Simulation summary

non-crystalline Al0.64Si0.36O0.721N0.639 was studied in r2SCAN+rVV10 (remark: a learned potential made the glass), where its mass density equals 3.059 g cm⁻³, its elastic modulus (E) equals 186.336 GPa, its average coordination number of the cations equals 4.284, its bond length averaged over all bonds equals 1.807 Å and its formation energy per atom (E_form) equals -2.179 eV atom⁻¹.

LaIrPdSn2 in P21/m was studied in r²SCAN, where its elastic constant C46 equals -11.8 GPa.

Within r²SCAN, Pd3Al in I4/mcm is found to have a plasma frequency of 4.75 eV, a root-mean-square Fermi velocity of 5.67 ×10⁵ m/s, a ρλ of 12.9 ×10⁻¹⁶ Ω m², a lowest Drude plasma frequency of 4.57 eV, a maximum plasma frequency of 4.84 eV and a figure of merit ρλ along the optimal transport axis of 12.0 ×10⁻¹⁶ Ω m².

antiperovskite Mg3NAs (P = 5 GPa) was studied in MS-B86bl, where its volume per atom equals 14.5 Å³/atom.

Within LDA, Cs2K2Mg4SbAs3 in I4mm (remark: doubtful: it includes the strain energy of another functional's geometry) is found to have a mixing energy relative to CsKMg2Sb2 and CsKMg2As2 in the P4mm structure of 12.55 meV atom⁻¹.

Within r2SCAN+rVV10 shifted to the HSE06 gap, Sr3As2O in Pbam is found to have a refractive index extrapolated to infinite wavelength of 2.62, an ε_∞ of 6.87, a refractive index n (λ = 589 nm) of 2.97, a Δn(λ → ∞) of 0.193, a birefringence at 589 nm of 0.319 and a direct optical absorption onset E_onset at 1 μm⁻¹ of 1.75 eV.

Within r2SCAN+rVV10, Fm-3m RbCl(110) on P63/mmc BaAgSb(10-12), fit 2 is found to have a work of interfacial separation of 0.626 J m-2, a shortest film–substrate distance of 3.09 Å and an interfacial dipole energy of -1.05 eV.

Within GGA-PBEsol, Ca2SnTe3 in Immm (uniaxially strained by +2% along [010], zero transverse strain) is found to have a frequency of the lowest Γ-point optical mode (negative values denote imaginary frequencies) of 30.01 cm⁻¹.

Within PET-OMAD-S (machine-learned potential), CaAuSi in Pmma is found to have a frequency of the lowest Γ-point optical mode (negative values denote imaginary frequencies) of 48.10 cm⁻¹.

Within SCAN+rVV10, ScInB2N4 in P4/mmm is found to have a calculated E_gap of 0.00 eV.

Within r²SCAN, Pt2PbSn3 in Pn-3m is found to have a total magnetic moment per atom of 0.00 μB/atom.

Within r2SCAN+rVV10 with HSE06 band edges, a trigonal CaCd2As2(10-11)/trigonal CaSb2O6(10-11) heterostructure is found to have a valence-band edge of CaCd2As2 above that of CaSb2O6 of 4.14 eV and a conduction-band edge of CaCd2As2 above that of CaSb2O6 of 0.25 eV.

Within HSE06, Sr4NiRuO8 in Cmmm is found to have a magnitude of the largest Ru magnetic moment within atomic spheres of 1.63 Bohr magnetons, a magnitude of the largest Ni magnetic moment within atomic spheres of 1.03 Bohr magnetons and a magnitude of the largest O magnetic moment within atomic spheres of 0.17 Bohr magnetons.

the Ba3Cr2S6(11-20) surface in R-3c was studied in r²SCAN, where its surface ionization potential equals 3.35 eV.

BaAgGe3 in I4mm was studied in rev-vdW-DF2, where its ΔH_f equals -0.35 eV atom⁻¹.

cubic YP(100) on top of cubic ZrN(100) was studied in r2SCAN+rVV10, where its work of interfacial separation equals 1.21 J m-2, its shortest film–substrate distance equals 2.75 Å and its work function difference (YP minus ZrN) equals 1.93 eV.

Gd3BiO4Cl4 in Amm2 was studied in r²SCAN, where its zz component of the Bi electric-field-gradient tensor in its principal axis system equals -21.2 ×10²¹ V/m², its quadrupole asymmetry parameter for bismuth equals 0.30, its Bi quadrupolar coupling magnitude equals 216 MHz and its highest NQR transition frequency for Bi equals 35.7 MHz.

Sr2Pt2GaAl in Ibam was studied in r²SCAN, where its product of resistivity and electron mean free path along the least favourable axis equals 46.5 ×10⁻¹⁶ Ω m².

Within r²SCAN, La8CoAg2 in C2/m is found to have a 5d-projected local density of states at the Fermi level per eV per lanthanum atom of 0.84, a 4f-projected local density of states at the Fermi level per eV per lanthanum atom of 0.10, a 3d-projected local density of states at the Fermi level per eV per cobalt atom of 0.37 and a 4d-projected local density of states at the Fermi level per eV per silver atom of 0.044.

InAl7N8 in Cm was studied in r²SCAN, where its occupation n_2p per N atom equals 4.5 and its VBM-referenced center of mass of the occupied N 2p partial DOS equals -2.35 eV.

AgZn2Al in Pmm2 was studied in r²SCAN, where its interband contribution to ε_2 at 3 eV equals 11 and its interband contribution to ε_2 at 5 eV equals 2.5.

Within r²SCAN, orthorhombic perovskite lanthanum scandate (T/K = 300) is found to have a cubic-to-harmonic force ratio in percent at classical thermal displacements of 14, a 4ph percentage of the scattering rate of heat-carrying modes of 7 and a percentage contribution of tunneling to thermal conductivity of 8.

CaScSb2 in R-3m was studied in r2SCAN+rVV10, where its volume per atom equals 28.4 Å³/atom.

Mg4In3Al5S16 in P-1 was studied in HSE06, where its calculated E_gap equals 3.22 eV.

YScTe6 in Amm2 was studied in GGA-PBEsol, where its G-modulus equals 22 GPa and its elastic modulus (E) equals 55 GPa.

Within HSE06, Ca5Ge3O11 in C2/m is found to have a ΔH_f of -2.57 eV atom⁻¹.

CoNiMn2 in P-6m2 (fixed CoNiPt2 cell) was studied in TM, where its mean density of states in a window of roughly ±0.2 eV centred on E_F equals 0.869 states/eV per atom, its spin polarization near the Fermi level equals -53.24 % and its max. atomic spin moment m_s equals 3.576 Bohr magnetons.

Within r2SCAN shifted to the HSE06 gap, Cs2KIrF6 in Fm-3m is found to have a refractive index extrapolated to infinite wavelength of 1.56, an ε_∞ of 2.43, a refractive index n (λ = 589 nm) of 1.57, an Abbe number of 78, a direct optical absorption onset E_onset at 1 μm⁻¹ of 7.45 eV and a calculated absorption edge offset above E_g of 2.75 eV.

Sc3Ni20P6 in Fm-3m was studied in r²SCAN, where its occupation n_3d per Sc atom equals 1.9, its DOS-weighted average of E − E_F over occupied Sc 3d states equals -2.72 eV, its occupation n_3d per Ni atom equals 8.9, its DOS-weighted average of E − E_F over occupied Ni 3d states equals -2.40 eV, its occupation n_3p per P atom equals 3.8 and its DOS-weighted average of E − E_F over occupied P 3p states equals -6.25 eV.

Within r2SCAN + SOC, tetragonal TlInTe2 in I4/mcm (remark: The undoped crystal's own electrons and holes change the coefficient by 10 μV/K or more up to 10¹⁸ per cm³ at 600 K and up to 10¹⁹ at 900 K, and the second set's often at heavier doping and lower temperature too. Those values hang on the gap, and on giving electrons and holes the same relaxation time. r2SCAN usually makes a gap too narrow. HSE06 gives these bands a gap of 0.84 eV) is found to have a Seebeck coefficient S_a of the undoped material at 300 K of -143 μV K⁻¹, a Seebeck coefficient S_a of the undoped material at 600 K of -78 μV K⁻¹, a Seebeck coefficient S_a of the undoped material at 900 K of -75 μV K⁻¹, an intrinsic Seebeck coefficient along the c axis at 300 K of -1030 μV K⁻¹, an intrinsic Seebeck coefficient along the c axis at 600 K of -569 μV K⁻¹ and an intrinsic Seebeck coefficient along the c axis at 900 K of -408 μV K⁻¹.

MnGe2F6 in C2/c was studied in r2SCAN+U+rVV10 shifted to the HSE06 gap, where its refractive index extrapolated to infinite wavelength equals 1.64, its ε_∞ equals 2.69, its refractive index n (λ = 589 nm) equals 1.67, its Δn(λ → ∞) equals 0.094, its birefringence at 589 nm equals 0.113 and its Abbe number equals 29.

Ge3Te2I2 in R-3m was studied in r2SCAN+rVV10, where its ΔH_f equals -0.13 eV atom⁻¹.